First-principles data

When Ba3SnTeS4 in Cmcm is calculated with r2SCAN+rVV10, the isochoric molar heat capacity at 50 K is 108.9 J/(mol K), the isochoric molar heat capacity at 100 K is 164.7 J/(mol K), the isochoric molar heat capacity at 200 K is 200.7 J/(mol K), the isochoric molar heat capacity at 298 K is 212.4 J/(mol K), the isochoric molar heat capacity at 600 K is 221.4 J/(mol K) and the isochoric molar heat capacity at 1000 K is 223.2 J/(mol K).
We ran r2SCAN on MgScInS4 in Imma and found that its isochoric molar heat capacity at 50 K is 34.3 J/(mol K), its isochoric molar heat capacity at 100 K is 86.8 J/(mol K), its isochoric molar heat capacity at 200 K is 140.7 J/(mol K), its isochoric molar heat capacity at 298 K is 157.5 J/(mol K), its isochoric molar heat capacity at 600 K is 170.1 J/(mol K) and its isochoric molar heat capacity at 1000 K is 172.9 J/(mol K).
We ran r2SCAN+rVV10 on GaGeSe3 in P-31m and found that its isochoric molar heat capacity at 50 K is 44.0 J/(mol K), its isochoric molar heat capacity at 100 K is 84.5 J/(mol K), its isochoric molar heat capacity at 200 K is 111.0 J/(mol K), its isochoric molar heat capacity at 298 K is 118.0 J/(mol K), its isochoric molar heat capacity at 600 K is 123.0 J/(mol K) and its isochoric molar heat capacity at 1000 K is 124.0 J/(mol K).
We ran r2SCAN on Hf2N2Se in P-3m1 and found that its isochoric molar heat capacity at 50 K is 24.0 J/(mol K), its isochoric molar heat capacity at 100 K is 54.5 J/(mol K), its isochoric molar heat capacity at 200 K is 83.5 J/(mol K), its isochoric molar heat capacity at 298 K is 100.0 J/(mol K), its isochoric molar heat capacity at 600 K is 117.0 J/(mol K) and its isochoric molar heat capacity at 1000 K is 121.5 J/(mol K).
We ran r2SCAN+rVV10 on Ga2TeS2 in Cc and found that its isochoric molar heat capacity at 50 K is 38.5 J/(mol K), its isochoric molar heat capacity at 100 K is 73.0 J/(mol K), its isochoric molar heat capacity at 200 K is 104.0 J/(mol K), its isochoric molar heat capacity at 298 K is 114.0 J/(mol K), its isochoric molar heat capacity at 600 K is 122.0 J/(mol K) and its isochoric molar heat capacity at 1000 K is 123.5 J/(mol K).
We ran r2SCAN+rVV10 on LaSeCl in Pnma and found that its isochoric molar heat capacity at 50 K is 26.4 J/(mol K), its isochoric molar heat capacity at 100 K is 52.8 J/(mol K), its isochoric molar heat capacity at 200 K is 67.8 J/(mol K), its isochoric molar heat capacity at 298 K is 71.7 J/(mol K), its isochoric molar heat capacity at 600 K is 74.1 J/(mol K) and its isochoric molar heat capacity at 1000 K is 74.4 J/(mol K).
When half-Heusler MgCuBi is calculated with r2SCAN, the isochoric molar heat capacity at 50 K is 29.1 J/(mol K), the isochoric molar heat capacity at 100 K is 54.3 J/(mol K), the isochoric molar heat capacity at 200 K is 68.4 J/(mol K), the isochoric molar heat capacity at 298 K is 71.7 J/(mol K), the isochoric molar heat capacity at 600 K is 74.1 J/(mol K) and the isochoric molar heat capacity at 1000 K is 74.7 J/(mol K).
When Ni21InB20 in Pm-3m is calculated with r2SCAN, the isochoric molar heat capacity at 50 K is 122 J/(mol K), the isochoric molar heat capacity at 100 K is 340 J/(mol K), the isochoric molar heat capacity at 200 K is 613 J/(mol K), the isochoric molar heat capacity at 298 K is 773 J/(mol K), the isochoric molar heat capacity at 600 K is 958 J/(mol K) and the isochoric molar heat capacity at 1000 K is 1012 J/(mol K).
When MgInAlO4 in P4_122 is calculated with r2SCAN, the isochoric molar heat capacity at 50 K is 10.5 J/(mol K), the isochoric molar heat capacity at 100 K is 37.8 J/(mol K), the isochoric molar heat capacity at 200 K is 92.4 J/(mol K), the isochoric molar heat capacity at 298 K is 125.3 J/(mol K), the isochoric molar heat capacity at 600 K is 159.6 J/(mol K) and the isochoric molar heat capacity at 1000 K is 168.7 J/(mol K).
When GdPS in Pnma is calculated with r2SCAN, the isochoric molar heat capacity at 50 K is 16.2 J/(mol K), the isochoric molar heat capacity at 100 K is 39.3 J/(mol K), the isochoric molar heat capacity at 200 K is 60.9 J/(mol K), the isochoric molar heat capacity at 298 K is 67.8 J/(mol K), the isochoric molar heat capacity at 600 K is 72.9 J/(mol K) and the isochoric molar heat capacity at 1000 K is 74.1 J/(mol K).
We ran r2SCAN on alpha-Si3N4 in P31c and found that its isochoric molar heat capacity at 50 K is 2.8 J/(mol K), its isochoric molar heat capacity at 100 K is 17.5 J/(mol K), its isochoric molar heat capacity at 200 K is 57.4 J/(mol K), its isochoric molar heat capacity at 298 K is 91.0 J/(mol K), its isochoric molar heat capacity at 600 K is 142.1 J/(mol K) and its isochoric molar heat capacity at 1000 K is 161.7 J/(mol K). Measurements on Si3N4 (P31c) find a heat capacity of 100 J/(mol K) (α).
We ran r2SCAN+rVV10 on NaHoSe2 in R-3m and found that its isochoric molar heat capacity at 50 K is 36.8 J/(mol K), its isochoric molar heat capacity at 100 K is 73.2 J/(mol K), its isochoric molar heat capacity at 200 K is 92.0 J/(mol K), its isochoric molar heat capacity at 298 K is 96.0 J/(mol K), its isochoric molar heat capacity at 600 K is 98.8 J/(mol K) and its isochoric molar heat capacity at 1000 K is 99.6 J/(mol K).